{"formula": "Li3AgAt4", "sg": "I-42m, tetragonal", "xc": "r2SCAN shifted to the HSE06 gap+SOC", "refractive index at 589 nm (across c)": 2.19, "refractive index at 589 nm (along c)": 2.18}
{"formula": "Y2H2TeSe", "sg": "P-3m1, trigonal", "xc": "r2SCAN shifted to the HSE06 gap", "refractive index at 589 nm (across c)": 3.13, "refractive index at 589 nm (along c)": 3.20}